Simulation summary

hexagonal lanthanum oxide [P-3m1], iron-for-lanthanum substitution (Fe(La)), at the defect's most favorable μ limit by r2SCAN with HSE06 band edges (remark: further charges may be stable) → defect formation energy of the -3 charge state for EF at the valence band edge 14.05 eV
PtS2/BiI3 bilayer by r2SCAN+rVV10 → binding energy per unit area 11.4 meV/Å², interfacial distance 3.54 Å, potential step due to the interface dipole 0.116 eV
ZnTi(BO3)2 [P21/c], Al on Ti's site, in the growth that favours it most by r2SCAN with HSE06 band edges (remark: further charges may be stable) → defect formation energy of the -1 charge state for EF at the valence band edge 2.51 eV
LiMgPtAs [F-43m] by PET-MAD-S 1.6 (machine-learned potential) → cell volume per atom 15.2 Å³/atom